Calculated properties

* Sc2Se5Sr2 (space group Cmc2_1, #36): r²SCAN unit cell volume (Z = 4) 967.7 Å³